{"formula": "Mo(110)–Zr-terminated CaZrO3(010) (orthorhombic perovskite type) interface", "xc": "r2SCAN+rVV10", "remark": "this method failed a lab check: a work of adhesion's change between two substrates", "work of separation [J m⁻²]": 1.91, "work of adhesion Wad (at most 2γ_metal) [J m⁻²]": 1.91, "contact angle [°]": 116}
{"formula": "Pa-3 PdSb2(100) on C2/m Ni3Sn4(001)", "xc": "r2SCAN+rVV10", "work of separation [J m⁻²]": 1.32, "shortest film–substrate distance [angstrom]": 2.46, "ΔΦ (PdSb2 relative to Ni3Sn4) [eV]": 0.28}
{"formula": "F-43m GaSb(110) on Pnma GeSe(001)", "xc": "r2SCAN+rVV10", "work of separation [J m⁻²]": 0.38, "shortest film–substrate distance [angstrom]": 2.49, "interface dipole potential step ΔV [eV]": -0.08}
{"formula": "Al(001)–LaB6(111) (calcium hexaboride type) interface", "xc": "r2SCAN+rVV10", "work of separation [J m⁻²]": 1.54, "work of adhesion Wad (at most 2γ_metal) [J m⁻²]": 1.54, "contact angle [°]": 73, "interfacial distance [angstrom]": 1.85}
{"formula": "tetragonal RbN3(112)/hexagonal SrCuAs(10-12)", "xc": "r2SCAN+rVV10", "work of separation [J m⁻²]": 0.723, "shortest film–substrate distance [angstrom]": 2.25, "interface dipole potential step ΔV [eV]": -1.75}
{"formula": "cubic NaF(100)/tetragonal Cu2HgSiTe4(001)", "xc": "r2SCAN+rVV10", "work of separation [J m⁻²]": 0.27, "shortest film–substrate distance [angstrom]": 2.27, "interface dipole potential step ΔV [eV]": -1.12}
{"formula": "hexagonal V2AlC(0001)/tetragonal Ti4O5(100)", "xc": "r2SCAN+rVV10", "work of separation [J m⁻²]": 3.55, "shortest film–substrate distance [angstrom]": 2.05, "ΔΦ (V2AlC relative to Ti4O5) [eV]": 2.01}
{"formula": "half-Heusler ZrCoBi(110)/tetragonal CuGaSe2(110)", "xc": "r2SCAN+rVV10", "work of separation [J m⁻²]": 1.41, "shortest film–substrate distance [angstrom]": 2.23, "interface dipole potential step ΔV [eV]": -0.919}
{"formula": "cubic BP(110)/cubic PbS(100)", "xc": "r2SCAN+rVV10", "work of separation [J m⁻²]": 0.65, "shortest film–substrate distance [angstrom]": 1.94, "interface dipole potential step ΔV [eV]": 1.01}
{"formula": "orthorhombic Ba2ZnAs2(010)/monoclinic HgCdO2(100)", "xc": "r2SCAN+rVV10", "work of separation [J m⁻²]": 0.830, "shortest film–substrate distance [angstrom]": 2.67}
{"formula": "cubic TiIr3(110)/olivine-type Ca2GeO4(010)", "xc": "r2SCAN+rVV10", "remark": "this method failed a lab check: work of separation", "work of separation [J m⁻²]": 1.63}
{"formula": "tetragonal ZnSnP2(100)/kesterite Cu2ZnSnS4(100)", "xc": "r2SCAN+rVV10", "work of separation [J m⁻²]": 1.88, "shortest film–substrate distance [angstrom]": 2.22, "interface dipole potential step ΔV [eV]": -0.133}
{"formula": "P4/mbm Ta3B2(100) on F-43m CdTe(110)", "xc": "r2SCAN+rVV10", "remark": "this method failed a lab check: work of separation", "work of separation [J m⁻²]": 1.75}
{"formula": "Fm-3m YSe(100) on P4/nmm TaMoN(001)", "xc": "r2SCAN+rVV10", "work of separation [J m⁻²]": 1.07, "shortest film–substrate distance [angstrom]": 2.49, "ΔΦ (YSe relative to TaMoN) [eV]": -0.113}
{"formula": "fcc Pt(111)/fcc Al(111), coincidence cell 2", "xc": "r2SCAN+rVV10", "work of separation [J m⁻²]": 4.74, "shortest film–substrate distance [angstrom]": 2.36, "ΔΦ (Pt relative to Al) [eV]": 1.70}
{"formula": "MAX-phase Zr2InN(0001)/tetragonal GeO2(100)", "xc": "r2SCAN+rVV10", "remark": "this method failed a lab check: work of separation", "work of separation [J m⁻²]": 5.27}
{"formula": "rock-salt MgO(100)/orthorhombic BaZnF4(010)", "xc": "r2SCAN+rVV10", "work of separation [J m⁻²]": 0.40, "shortest film–substrate distance [angstrom]": 2.13, "interface dipole potential step ΔV [eV]": 0.44}
{"formula": "cubic AgBr(100)/cubic IrP3(100)", "xc": "r2SCAN+rVV10", "work of separation [J m⁻²]": 0.667, "shortest film–substrate distance [angstrom]": 2.46, "interface dipole potential step ΔV [eV]": -0.582}
{"formula": "orthorhombic Cd2GeAs4(001)/trigonal Te(10-10)", "xc": "r2SCAN+rVV10", "work of separation [J m⁻²]": 0.26, "shortest film–substrate distance [angstrom]": 2.57, "interface dipole potential step ΔV [eV]": 0.03}
{"formula": "hexagonal Ta5N6(10-10)/chalcopyrite CuBS2(101)", "xc": "r2SCAN+rVV10", "remark": "this method failed a lab check: work of separation", "work of separation [J m⁻²]": 2.79}
{"formula": "orthorhombic ThSe2(100)/orthorhombic RuSb2(110)", "xc": "r2SCAN+rVV10", "work of separation [J m⁻²]": 1.10, "shortest film–substrate distance [angstrom]": 2.56, "interface dipole potential step ΔV [eV]": 1.11}
{"formula": "rock-salt NaI(100)/cubic Sc2O3(100)", "xc": "r2SCAN+rVV10", "work of separation [J m⁻²]": 0.850, "shortest film–substrate distance [angstrom]": 2.10, "interface dipole potential step ΔV [eV]": 0.622}
{"formula": "WC-type ZrTe(10-11)/cuprite Cu2O(110)", "xc": "r2SCAN+rVV10", "remark": "this method failed a lab check: work of separation", "work of separation [J m⁻²]": 3.41}
{"formula": "cubic FeCo(110)/monoclinic Y2Si2O7(110)", "xc": "r2SCAN+rVV10", "remark": "this method failed a lab check: work of separation", "work of separation [J m⁻²]": 1.13}